Computed values

1. langasite-type Ba3Zn3(TeO6)(PO4)2, 300 K: r2SCAN phononic part of the thermal conductivity 1.6 W m-1 K-1, κ_L (isotopically pure) 1.6 W m-1 K-1, lattice thermal conductivity of a polycrystal with 100 nm grains 1.2 W m-1 K-1, lattice thermal diffusivity 0.74 mm²/s, constant-volume heat capacity 2.12 MJ/(m³ K), heat-capacity-weighted anharmonic phonon linewidth as a percentage of frequency 4.5
2. tetragonal Zr2Pd2GaBi (space group I-42d, No. 122): r2SCAN shifted to the HSE06 gap + SOC refractive index for 589 nm light polarised normal to the c axis 5.06, refractive index along the c axis at 589 nm 5.49
3. tetragonal Hf2Zr3N5 (space group I4/mmm, No. 139): PET-MAD-S 1.6 (machine-learned potential) softest optical mode frequency at q = 0 (negative if unstable) 84.06 1/cm
4. tetragonal Cr2Pt9Zn (space group P4/mmm, No. 123): r2SCAN (remark: metallic, and in good metals electrons carry most of the heat) K/μ 2.60, v_l 4.46 km/s, sound velocity v_T (shear mode) 2.25 km/s, v_m 2.52 km/s, Debye temperature T_D 306 K, minimum lattice contribution to the thermal conductivity 0.83 W m-1 K-1